First-principles data

1. TlYVCl6 (P-31c): r2SCAN+U+rVV10 Vzz(Tl) -4.12 ×10²¹ V/m², asymmetry parameter of the electric field gradient at Tl 0.00, Vzz(Y) 1.20 ×10²¹ V/m², asymmetry parameter of the electric field gradient at Y 0.00, Vzz(V) -0.128 ×10²¹ V/m², asymmetry parameter of the electric field gradient at V 0.00
2. CsGd2Ag3Se5 (Cmcm): r2SCAN+rVV10 Vzz(Cs) 6.05 ×10²¹ V/m², asymmetry parameter of the electric field gradient at Cs 0.13, absolute value of eQV_zz/h at the cesium nucleus 0.501 MHz, highest pure quadrupole resonance frequency of cesium 0.107 MHz, Vzz(Gd) -4.69 ×10²¹ V/m², asymmetry parameter of the electric field gradient at Gd 0.94
3. Na3LiRuO5 (P-1): r²SCAN Vzz(Li) 0.125 ×10²¹ V/m², asymmetry parameter of the electric field gradient at Li 0.91, absolute value of eQV_zz/h at the lithium nucleus 0.121 MHz, highest pure quadrupole resonance frequency of lithium 0.069 MHz, Vzz(Ru) 10.2 ×10²¹ V/m², asymmetry parameter of the electric field gradient at Ru 0.74
4. AgFeOSe (P4/nmm): r²SCAN Vzz(Ag) 8.66 ×10²¹ V/m², asymmetry parameter of the electric field gradient at Ag 0.07, Vzz(Fe) -1.37 ×10²¹ V/m², asymmetry parameter of the electric field gradient at Fe 0.03, Vzz(O) -3.54 ×10²¹ V/m², asymmetry parameter of the electric field gradient at O 0.03
5. CsCdSbS3 (P21/m): r2SCAN+rVV10 Vzz(Sb) -22.1 ×10²¹ V/m², asymmetry parameter of the electric field gradient at Sb 0.05, absolute value of eQV_zz/h at the antimony nucleus 291 MHz, highest pure quadrupole resonance frequency of antimony 87.2 MHz
6. Hf2Ti4Ge3C3 (C2/c): r²SCAN Vzz(Hf) -0.95 ×10²¹ V/m², asymmetry parameter of the electric field gradient at Hf 0.92, absolute value of eQV_zz/h at the hafnium nucleus 77.7 MHz, highest pure quadrupole resonance frequency of hafnium 15.1 MHz
7. TiH2Se2 (C2/m): r2SCAN+rVV10 Vzz(Ti) -2.31 ×10²¹ V/m², asymmetry parameter of the electric field gradient at Ti 0.00, absolute value of eQV_zz/h at the titanium nucleus 13.8 MHz, highest pure quadrupole resonance frequency of titanium 2.95 MHz, Vzz(H) 3.23 ×10²¹ V/m², asymmetry parameter of the electric field gradient at H 0.00
8. Y5SbS4 (Immm): r²SCAN Vzz(Sb) -3.94 ×10²¹ V/m², asymmetry parameter of the electric field gradient at Sb 0.50, absolute value of eQV_zz/h at the antimony nucleus 51.7 MHz, highest pure quadrupole resonance frequency of antimony 14.9 MHz